Crystal  Space group  Method  Result
magnesium manganese oxide (MgMn2O4)  I4_1/amd, tetragonal  r2SCAN+U  average Mg Bader charge 1.75 e; average Mn Bader charge 1.81 e; average O Bader charge -1.34 e
intermetallic CaCuAl  Pnma, orthorhombic  DFT (r2SCAN)  average Ca Bader charge 1.32 e; average Cu Bader charge -1.63 e; average Al Bader charge 0.31 e
intermetallic BaCaAgAu  Amm2, orthorhombic  DFT (r2SCAN)  average Ba Bader charge 1.16 e; average Ca Bader charge 1.36 e; average Ag Bader charge -1.05 e; average Au Bader charge -1.47 e
CsCe2S4  Pnma  r2SCAN+rVV10  average Cs Bader charge 0.79 e; average Ce Bader charge 1.97 e; average S Bader charge -1.18 e